Simulation summary

formula; space group; method; result
Ti6GaN; R-3, rhombohedral; DFT (r2SCAN); 15 component of the elastic stiffness tensor in Voigt notation -14.0 GPa
Sr4SbNTe; Cmcm, orthorhombic; r²SCAN+rVV10; "11 component of the elastic stiffness tensor in Voigt notation 85.7 GPa; 12 component of the elastic stiffness tensor in Voigt notation 20.9 GPa; 13 component of the elastic stiffness tensor in Voigt notation 23.9 GPa; 22 component of the elastic stiffness tensor in Voigt notation 87.5 GPa; 23 component of the elastic stiffness tensor in Voigt notation 22.5 GPa; 33 component of the elastic stiffness tensor in Voigt notation 84.5 GPa"
YCuSi; P-6m2, hexagonal; DFT (r2SCAN); "11 component of the elastic stiffness tensor in Voigt notation 202 GPa; 12 component of the elastic stiffness tensor in Voigt notation 77.3 GPa; 13 component of the elastic stiffness tensor in Voigt notation 63.0 GPa; 33 component of the elastic stiffness tensor in Voigt notation 136 GPa; 44 component of the elastic stiffness tensor in Voigt notation 60.6 GPa"
MnGaSn2S5; Cmc21; r²SCAN+rVV10; "11 component of the elastic stiffness tensor in Voigt notation 110 GPa; 12 component of the elastic stiffness tensor in Voigt notation 22.2 GPa; 13 component of the elastic stiffness tensor in Voigt notation 35.0 GPa; 22 component of the elastic stiffness tensor in Voigt notation 22.7 GPa; 23 component of the elastic stiffness tensor in Voigt notation 12.1 GPa; 33 component of the elastic stiffness tensor in Voigt notation 44.5 GPa"
Rb2Sb4S7; P21/c; r²SCAN+rVV10; "11 component of the elastic stiffness tensor in Voigt notation 34.0 GPa; 12 component of the elastic stiffness tensor in Voigt notation 11.2 GPa; 13 component of the elastic stiffness tensor in Voigt notation 13.4 GPa; 22 component of the elastic stiffness tensor in Voigt notation 58.7 GPa; 23 component of the elastic stiffness tensor in Voigt notation 15.0 GPa; 33 component of the elastic stiffness tensor in Voigt notation 31.2 GPa"
Li2BeSiS4; I-4, tetragonal; DFT (r2SCAN); "11 component of the elastic stiffness tensor in Voigt notation 87.2 GPa; 12 component of the elastic stiffness tensor in Voigt notation 27.9 GPa; 13 component of the elastic stiffness tensor in Voigt notation 46.5 GPa; 33 component of the elastic stiffness tensor in Voigt notation 71.2 GPa; 44 component of the elastic stiffness tensor in Voigt notation 44.4 GPa; 66 component of the elastic stiffness tensor in Voigt notation 28.7 GPa"
Sr2ZnInO5; Cmc21, orthorhombic; DFT (r2SCAN); "44 component of the elastic stiffness tensor in Voigt notation 47.7 GPa; 55 component of the elastic stiffness tensor in Voigt notation 54.0 GPa; 66 component of the elastic stiffness tensor in Voigt notation 68.6 GPa"
Sr12Zn6Al; Im-3, cubic; DFT (r2SCAN); "11 component of the elastic stiffness tensor in Voigt notation 29.6 GPa; 12 component of the elastic stiffness tensor in Voigt notation 13.6 GPa; 44 component of the elastic stiffness tensor in Voigt notation 10.9 GPa"
(C3H5ON2)(NO3); Cc, monoclinic; r²SCAN+rVV10; 46 component of the elastic stiffness tensor in Voigt notation -1.4 GPa
Ca2MgScSe4; P2/m, monoclinic; DFT (r2SCAN); 46 component of the elastic stiffness tensor in Voigt notation 11.5 GPa
TiNb2Cu; P4mm, tetragonal; DFT (r2SCAN); "11 component of the elastic stiffness tensor in Voigt notation 212 GPa; 12 component of the elastic stiffness tensor in Voigt notation 143 GPa; 13 component of the elastic stiffness tensor in Voigt notation 106 GPa; 33 component of the elastic stiffness tensor in Voigt notation 218 GPa; 44 component of the elastic stiffness tensor in Voigt notation 46.1 GPa; 66 component of the elastic stiffness tensor in Voigt notation 53.6 GPa"
C8H10N4OS2; P21, monoclinic; r²SCAN+rVV10; 46 component of the elastic stiffness tensor in Voigt notation 0.5 GPa